## C2CdN2S2 in P21/c
MACE-MPA-0+D3(BJ) (machine-learned potential) results
cell volume V (Z = 2): 248.9 Å³
volume per atom: 17.78 Å³

## MoTa2ZrSiGe in C2
r2SCAN results
conventional cell volume (12 atoms): 201.0 Å³
volume per atom: 16.75 Å³

## Ni3MnSe4 in P-43m
MACE-MPA-0 (machine-learned potential) results
unit cell volume: 155.5 Å³
number of atoms in the cell: 8
volume per atom: 19.44 Å³

## NiOBr in P4/nmm
r2SCAN+U+rVV10 results
volume of the conventional unit cell (6 atoms): 89.82 Å³

## W2V2O11 in Pnma
r2SCAN results
unit cell volume: 859.2 Å³
number of formula units Z: 4

## RuNb8 in I4/mmm
PET-MAD-S 1.6 (machine-learned potential) results
unit cell volume: 316.9 Å³
number of atoms in the cell: 18
volume per atom: 17.61 Å³

## Y2VMoO6 in R3
r2SCAN+U results
unit cell volume (hexagonal axes, 30 atoms): 370.8 Å³
volume per atom: 12.36 Å³

## KTlC2O6 in R-3
r2SCAN results
volume of the unit cell (hexagonal axes, 30 atoms): 416.8 Å³

## Re2W7 in I4/mmm
r2SCAN results
cell volume: 281.9 Å³
number of atoms in the cell: 18

## Ta2Ca4O9 in P21/c
r2SCAN results
volume of the conventional unit cell: 764.4 Å³
number of formula units Z: 4
volume per atom: 12.74 Å³

## MgPtHf4 in C2/m
r2SCAN results
volume of the unit cell (Z = 2): 242.0 Å³

## GdCsO2 in P63/mmc
r2SCAN results
volume of the unit cell: 152.7 Å³
number of atoms in the cell: 8
volume per atom: 19.09 Å³

## GaSc6N7 in R-3m
LDA results
volume of the conventional unit cell (hexagonal axes): 447.1 Å³
number of atoms in the cell: 42
volume per atom: 10.64 Å³

## HfGeN2O in Cc
PBEsol results
cell volume (Z = 4): 344.8 Å³

## D03 Fe3Ge
r2SCAN results
volume of the conventional unit cell (Z = 4): 190.4 Å³

## MgPd2Ga in Cmcm
PBEsol results
volume of the conventional unit cell (16 atoms): 236.3 Å³

## AlGaMgS3Te in P1
PBEsol+D3(BJ) results
volume of the unit cell: 162.9 Å³
number of formula units Z: 1

## PdSi6 in Cmcm
r2SCAN results
unit cell volume (Z = 4): 575.4 Å³

## Cr3LaAs3 in Pnma
r2SCAN+rVV10 results
volume of the unit cell (28 atoms): 549.1 Å³
volume per atom: 19.61 Å³

## C20H12As4S4 in C2/c
r2SCAN+D3(BJ)-ATM results
volume of the conventional unit cell: 2204 Å³
number of atoms in the cell: 160
volume per atom: 13.78 Å³

## Zn2InTi3 in P4/mmm
LDA results
unit cell volume (Z = 1): 92.59 Å³
volume per atom: 15.43 Å³

## NdMnSiH in P4/nmm
r2SCAN results
unit cell volume (Z = 2): 129.8 Å³

## moganite (SiO2) in C2/c
non-SCC DFTB (tight binding) results
unit cell volume (Z = 12): 451.8 Å³

## Zn3SnO4 in Cm
PBE results
unit cell volume (Z = 2): 221.8 Å³